DFT results

[PET-OMat-S (machine-learned potential)] hexagonal FeAs [P63/mmc]: cell volume V = 56.82 Å³, number of atoms in the cell = 4
[SOGGA] rhombohedral Ti2InN [R-3m]: cell volume V (hexagonal axes, Z = 3) = 167.4 Å³, volume per atom = 13.95 Å³
[r2SCAN] tetragonal CoNi2Ge3 [P4/mmm]: cell volume V (6 atoms) = 75.03 Å³
[r2SCAN] orthorhombic AmP3O9 [C2221]: cell volume V (Z = 4) = 700.4 Å³, volume per atom = 13.47 Å³
[HSE06+D3] SeBr3 [Cm]: cell volume V = 546.3 Å³, number of atoms in the cell = 16, volume per atom = 34.14 Å³
[LDA] AgCuIn [I4/mmm]: cell volume V = 205.0 Å³, number of formula units Z = 4
[r2SCAN+rVV10] triclinic CaTe2O2F10 [P-1]: cell volume V (Z = 1) = 214.5 Å³
[MS0] rock-salt InN [Fm-3m]: cell volume V = 100.8 Å³, number of formula units Z = 4
[PBE] trigonal CsRbZrF6 [P3m1]: cell volume V (Z = 1) = 178.5 Å³
[PW91] Cr2SeTe [P-3m1]: cell volume V = 173.9 Å³, number of atoms in the cell = 8
[LDA] tetragonal Co2Mo2Si3Ge [P4mm]: cell volume V (8 atoms) = 97.22 Å³
[OFR2] tetragonal Hf4CN3 [I4/mmm]: cell volume V (16 atoms) = 186.1 Å³, volume per atom = 11.63 Å³